DFT results

AuNPdSr2 (space group P4/mmm, no. 123) | r²SCAN | permittivity at 633 nm (ε1): 4.9 | permittivity at 633 nm (ε2): 6.0
SbSn3Te2 (space group I4mm, no. 107) | r2SCAN+rVV10 | permittivity at 633 nm (ε1): -25 | permittivity at 633 nm (ε2): 33
AuRhZr (space group I4mm, no. 107) | r²SCAN | permittivity at 633 nm (ε1): 13 | permittivity at 633 nm (ε2): 11
Cu2LiP2 (space group I4/mmm, no. 139) | r²SCAN | permittivity at 633 nm (ε1): 6.3 | permittivity at 633 nm (ε2): 4.7
YSc2Ga2 (space group P4/mbm) | r²SCAN | permittivity at 633 nm (ε1): -3.8 | permittivity at 633 nm (ε2): 15
La2RhAuGa (space group P21/m) | r²SCAN | permittivity at 633 nm (ε1): -0.49 | permittivity at 633 nm (ε2): 17
Nb6PdTa (space group Pm-3, no. 200) | r²SCAN | permittivity at 633 nm (ε1): -12 | permittivity at 633 nm (ε2): 34
Ga2La2Pd3Pt (space group P3m1, no. 156) | r²SCAN | permittivity at 633 nm (ε1): -2.7 | permittivity at 633 nm (ε2): 8.7